Simulation summary

Formula, Symmetry, Theory, Result
Mn4SiO7, #173, r2SCAN+U, vibrational free energy (50 K) 71 meV/atom; vibrational free energy (100 K) 70 meV/atom; vibrational free energy (200 K) 62 meV/atom; vibrational free energy (298 K) 47 meV/atom; vibrational free energy (600 K) -35 meV/atom; vibrational free energy (1000 K) -198 meV/atom
ZrTe4, P4/mcc, r2SCAN+rVV10, vibrational free energy (50 K) 20 meV/atom; vibrational free energy (100 K) 14 meV/atom; vibrational free energy (200 K) -13 meV/atom; vibrational free energy (298 K) -52 meV/atom; vibrational free energy (600 K) -214 meV/atom; vibrational free energy (1000 K) -490 meV/atom
CsIn5S8, #12, r²SCAN, vibrational free energy (50 K) 31 meV/atom; vibrational free energy (100 K) 26 meV/atom; vibrational free energy (200 K) 5 meV/atom; vibrational free energy (298 K) -27 meV/atom; vibrational free energy (600 K) -166 meV/atom; vibrational free energy (1000 K) -411 meV/atom
Sc2In4O9, #165, r²SCAN, vibrational free energy (50 K) 62 meV/atom; vibrational free energy (100 K) 61 meV/atom; vibrational free energy (200 K) 53 meV/atom; vibrational free energy (298 K) 36 meV/atom; vibrational free energy (600 K) -50 meV/atom; vibrational free energy (1000 K) -222 meV/atom
Be2Sn2As3P, #5, r²SCAN, vibrational free energy (50 K) 47 meV/atom; vibrational free energy (100 K) 44 meV/atom; vibrational free energy (200 K) 29 meV/atom; vibrational free energy (600 K) -107 meV/atom; vibrational free energy (1000 K) -314 meV/atom
La4Ge3, I-43d, r²SCAN, vibrational free energy (50 K) 19 meV/atom; vibrational free energy (100 K) 12 meV/atom; vibrational free energy (200 K) -16 meV/atom; vibrational free energy (298 K) -56 meV/atom; vibrational free energy (600 K) -223 meV/atom; vibrational free energy (1000 K) -504 meV/atom
C4H4O4N2, P21/c, r2SCAN+rVV10, vibrational free energy (50 K) 180 meV/atom; vibrational free energy (100 K) 178 meV/atom; vibrational free energy (200 K) 170 meV/atom; vibrational free energy (298 K) 158 meV/atom; vibrational free energy (600 K) 99 meV/atom
LaNi2Al5, #71, r²SCAN, vibrational free energy (50 K) 42 meV/atom; vibrational free energy (100 K) 40 meV/atom; vibrational free energy (200 K) 27 meV/atom; vibrational free energy (298 K) 4 meV/atom; vibrational free energy (600 K) -107 meV/atom; vibrational free energy (1000 K) -313 meV/atom